First-principles data

r2SCAN meta-GGA predicts that Al1 In1 S4 Zn1 (#82) has a unit-cell volume of 318.0 Å³ and a number of formula units Z of 2.
DFT (PBE) gives 3R-LaCuO2 a unit-cell volume (hexagonal axes) of 220.5 Å³, a number of atoms in the cell of 12 and a volume per atom of 18.37 Å³.
rev-vdW-DF2 gives Pb1 Sb2 Te4 (#166) a unit-cell volume (hexagonal axes, 21 atoms) of 697.5 Å³.
r2SCAN meta-GGA predicts that Ba1 Bi2 Mg2 (#139) has a unit-cell volume of 326.2 Å³, a number of atoms in the cell of 10 and a volume per atom of 32.62 Å³.
r2SCAN meta-GGA gives diboron trisulfide (#199) a unit-cell volume of 449.0 Å³ and a number of atoms in the cell of 20.
DFT (PBE) predicts that rock-salt lead(II) selenide has a unit-cell volume of 239.2 Å³ and a number of formula units Z of 4.
HSE06 hybrid DFT predicts that In1 Y2 Zn1 (#225) has a unit-cell volume (Z = 4) of 398.6 Å³ and a volume per atom of 24.91 Å³.
PET-MAD-S 1.6 (machine-learned potential) predicts that Hf2ZrC3 (Immm) has a unit-cell volume (12 atoms) of 152.6 Å³ and a volume per atom of 12.71 Å³.
r2SCAN meta-GGA predicts that Ag4 Ba3 Cd4 (#71) has a unit-cell volume (22 atoms) of 619.3 Å³.
r2SCAN meta-GGA predicts that Cs2 Pd5 Se6 (#166) has a unit-cell volume (hexagonal axes) of 952.4 Å³ and a number of atoms in the cell of 39.
PBE+U predicts that CaCr2Si2O8 (P-3c1) has a unit-cell volume (26 atoms) of 366.9 Å³.
DFT (PBEsol) gives Ca2 Ge1 S4 (#11) a unit-cell volume of 310.8 Å³, a number of formula units Z of 2 and a volume per atom of 22.20 Å³.
DFT (PBEsol) gives lorandite (TlAsS2) a unit-cell volume of 799.7 Å³, a number of atoms in the cell of 32 and a volume per atom of 24.99 Å³.
DFT (PBEsol) predicts that Lu1 Mg3 N3 O3 Ti2 (#12) has a unit-cell volume of 243.4 Å³ and a number of atoms in the cell of 24.
DFT (PBE) predicts that Ge2 S1 Se1 (#123) has a unit-cell volume of 85.78 Å³, a number of formula units Z of 1 and a volume per atom of 21.44 Å³.
r2SCAN meta-GGA predicts that Ir1 O7 Y3 (#63) has a unit-cell volume of 569.4 Å³ and a number of formula units Z of 4.